* SiGe₇ (Pmm2): r²SCAN cell volume 179.6 Å³, number of formula units Z 1
* HgGa₅ (P6̄m2): PET-MAD-S 1.6 (machine-learned potential) cell volume 115.7 Å³, number of atoms in the cell 6, volume per atom 19.29 Å³
* FeNiI4 (P21/m): rVV10 cell volume 369.9 Å³, number of formula units Z 2
* L12 Pt₃Ag (Pm3̄m): HSE cell volume 62.15 Å³, number of atoms in the cell 4
* 1T-tantalum diselenide: r2SCAN+rVV10 cell volume (3 atoms) 66.40 Å³
* magnesium silver antimonide (MgAgSb) (Cmcm): r²SCAN cell volume 548.6 Å³, number of atoms in the cell 24
* FeRu3Cu2Al6 (I4mm): HSE cell volume (Z = 2) 310.6 Å³, volume per atom 12.94 Å³
* copper sulfate (CuSO₄) (Pnma): r2SCAN+rVV10 cell volume (Z = 4) 266.9 Å³, volume per atom 11.12 Å³
* HgZnSiTe4 (I-4): r²SCAN cell volume 440.2 Å³, number of formula units Z 2, volume per atom 31.44 Å³
* ThPt₂Si₂ (P4/nmm): optB86b-vdW cell volume (Z = 2) 179.5 Å³
* Zr3Pt2Si4 (C2/m): DFT-LDA cell volume (18 atoms) 290.3 Å³
* CdTiH₃F₃ (Pmmm): GGA-PBEsol cell volume (8 atoms) 120.0 Å³